r2SCAN+rVV10 run on NiTe [R-3m, rhombohedral] finished: bulk modulus = 48 GPa [measured: NiTe (P63/mmc): bulk modulus 103 GPa]
r2SCAN meta-GGA run on Zn2HfO4 [C2/m, monoclinic] finished: bulk modulus = 111 GPa
r2SCAN meta-GGA run on Zr2WO4(PO4)2 [Pbcn] finished: bulk modulus = 67 GPa [measured: bulk modulus 61.3 GPa (298 K)]
r2SCAN meta-GGA run on CaPdIn4 [Cmcm, orthorhombic] finished: bulk modulus = 61 GPa